Simulation summary

We ran PET-OMAD-S (machine-learned potential) on Pb1 Se1 Te1 Zn1 in Cc, no. 9 and found that its lowest optical phonon at the zone centre (negative if imaginary) is 33.33 cm⁻¹. We ran r2SCAN on Ga1 La3 Ni1 S7 in P63, no. 173 (300 K) and found that its lattice thermal conductivity is 1.8 W/(m K), its isotopically pure lattice thermal conductivity is 1.8 W/(m K), its lattice thermal conductivity in 100 nm grains is 1.2 W/(m K), its lattice thermal diffusivity is 1.1 mm²/s, its isochoric heat capacity is 1.68 MJ/(m³ K) and its heat capacity weighted anharmonic linewidth percent of frequency is 2.4. When Au7 I1 P10 in P-31m, no. 162 is calculated with HSE06, the calculated least direct gap is 1.11 eV, the calculated band gap with spin-orbit coupling is 0.82 eV and the calculated least direct gap with spin-orbit coupling is 0.95 eV. When Ni5 Sc4 Ti1 in P4/mmm, no. 123 is calculated with r2SCAN (remark: metallic, and in good metals electrons carry most of the heat), the bulk over shear modulus is 2.63, the longitudinal sound speed is 5.74 km/s, the transverse sound speed is 2.88 km/s, the mean sound speed is 3.23 km/s, the Debye temperature is 389 K and the minimum lattice thermal conductivity is 1.0 W/(m K). When Fe5Pt3 in I-4m2 is calculated with MS1, the net moment is 1.95 μB per atom. We ran r2SCAN on Y4Rh3Au in P4/mmm and found that its states at the Fermi level is 0.51 per eV per atom. When the point defect V_Se in Cu2 Se3 Ti1 in C2/m, no. 12 (4i site, fractional coordinates 0.42, 0, 0.64, growth regime where this defect forms most readily) is calculated with r2SCAN with HSE06 band edges, the formation energy with Fermi level at valence band top (charge +2) is 1.35 eV, the formation energy with Fermi level at valence band top (charge +1) is 1.75 eV, the formation energy with Fermi level at valence band top (charge 0) is 2.40 eV and the formation energy with Fermi level at valence band top (charge -1) is 3.16 eV. When Ba4RhGa3 in Pmm2 is calculated with r2SCAN, the nearest neighbours (Rh–Ga) is 2.48 Å, the nearest neighbours (Ga–Ga) is 2.60 Å, the nearest neighbours (Ba–Rh) is 3.24 Å and the nearest neighbours (Ba–Ga) is 3.38 Å. We ran r2SCAN on Al1 Au2 In3 in P-4m2, no. 115 and found that its shear modulus is 26.9 GPa, its Young's modulus is 72.7 GPa, its Poisson ratio is 0.35, its density is 9.55 g/cm³, its hydrostatic bulk modulus is 80.6 GPa and its universal anisotropy index is 0.20. We ran r2SCAN on Al9 Hf2 Ir3 in Cmcm, no. 63 (remark: metallic, and in good metals electrons carry most of the heat) and found that its bulk over shear modulus is 1.52, its longitudinal sound speed is 5.85 km/s, its transverse sound speed is 3.46 km/s, its mean sound speed is 3.83 km/s, its Debye temperature is 457 K and its minimum lattice thermal conductivity is 1.1 W/(m K). We ran r2SCAN on As3 Nb1 V2 in Pmc21, no. 26 and found that its mean field temperature is 819 K, its Curie Weiss temperature is -826 K, its magnon bandwidth is 291 meV and its fastest magnon speed is 100 km/s. We ran r2SCAN+rVV10 with HSE06 band edges on S on P's site in GeP2 in Pbam (site 4g at 0.16 0.3 0, in the growth that favours it most) and found that its formation energy with Fermi level at valence band top (charge +1) is -0.15 eV and its formation energy with Fermi level at valence band top (charge -1) is 2.79 eV. When Ag3 Ba4 Sn1 in Pmm2, no. 25 is calculated with r2SCAN, the interband ε2 (3 eV) is 6.7 and the interband ε2 (5 eV) is 4.5. We ran evGW0@PBEsol on MgAl2TiO6 in R3 (-1.2% uniaxial strain along [0001]) and found that its calculated band gap is 6.64 eV. When CaCm2H8 in Immm, no. 71 is calculated with r2SCAN shifted to the HSE06 gap, the refractive index at 589 nm (along a) is 3.28, the refractive index at 589 nm (along b) is 3.20 and the refractive index at 589 nm (along c) is 2.90. When Ru6 V1 W1 in P-6m2, no. 187 is calculated with HSE06, the calculated band gap is 0.00 eV. We ran HSE06 on Hf1 Si4 Ti2 W1 in Pmm2, no. 25 and found that its density of states within about 0.2 eV of the Fermi level is 0.350 states/eV per atom, its shear modulus (Hill average) is 80.72 GPa, its Young's modulus (Hill average) is 207.8 GPa, its Poisson's ratio (Hill average) is 0.287, its longitudinal speed of sound in a polycrystal is 5.924 km/s and its transverse speed of sound in a polycrystal is 3.238 km/s. We ran PBEsol on the (10-12) surface plane of Cd2 Na1 in P6/mmm, no. 191 and found that its work function is 3.18 eV. When Bi1 Ca2 Pd9 in P4/mmm, no. 123 is calculated with r2SCAN, the states at the Fermi level is 0.62 per eV per atom. When As1 Rh1 Zr1 in F-43m, no. 216 is calculated with r2SCAN, the mean electron mass is 0.37 electron masses. We ran BEEF-vdW on C4H10Cl2N6O4Zn in P21/c, no. 14 and found that its calculated smallest direct gap is 4.734 eV. When BaZnSiO4 in Cm is calculated with r2SCAN, the mean Bader charge (Ba) is 1.65 e, the mean Bader charge (Zn) is 1.31 e, the mean Bader charge (Si) is 3.31 e and the mean Bader charge (O) is -1.57 e. We ran HSE06+BSE on CaO2 in I4/mmm (at 8 GPa) and found that its binding energy of the lowest direct exciton is 1.507 eV and its refractive index at 589 nm with excitons is 1.908. In experiments on CaO2 (tetragonal, I4/mmm) at ambient pressure, the refractive index is 1.895 (at 589 nm). When Nb5 W3 in P4/mmm, no. 123 is calculated with r2SCAN, the states at Fermi level with spin-orbit coupling is 0.82 per eV per atom and the cohesive energy with spin-orbit coupling is 6.84 eV/atom. We ran HSE06 on MnIn2TiO6 in R3 and found that its sizes of the largest moments within atomic spheres (Mn) is 4.15 μB. When Al2 O1 Si1 in I-42d, no. 122 is calculated with r2SCAN (remark: may be too low, without LO-TO splitting), the highest phonon frequency is 508 cm-1. When Ga2 Ir1 Pd2 in Cmmm, no. 65 is calculated with r2SCAN, the field gradient Vzz (Pd) is 2.65 ×10²¹ V/m², the field gradient's asymmetry (Pd) is 0.36, the quadrupole coupling size (Pd) is 42.3 MHz, the highest NQR line (Pd) is 12.4 MHz, the field gradient Vzz (Ga) is -0.81 ×10²¹ V/m² and the field gradient's asymmetry (Ga) is 0.16. We ran r2SCAN+rVV10 on Co1 Cu1 Ir1 Ti1 in P4222, no. 93 and found that its net moment is 0.28 μB per atom. We ran r2SCAN on Ru2 Si1 in Pnma, no. 62 and found that its electron phonon coupling lambda is 0.45, its three lowest branches share of lambda is 19 %, its superconducting temperature is 0.83 K, its superconducting temperature anisotropic is 0.86 K, its superconducting temperature by McMillan's formula is 0.95 K and its superconducting temperature by Allen and Dynes formula is 0.97 K. We ran r2SCAN+rVV10 on the (110) surface plane of Fe1 Ge1 Mo1 in F-43m, no. 216 (NSP calculation) and found that its work function is 4.58 eV. When Ge3 Pb1 Sn2 Te6 in P1, no. 1 is calculated with PBEsol, the bulk modulus is 39 GPa. When Ba2 Bi1 In1 P1 in P21/m, no. 11 (at a pressure of 0.5 GPa) is calculated with PBEsol+D3(BJ), the density of states within about 0.2 eV of the Fermi level is 0.457 states/eV per atom.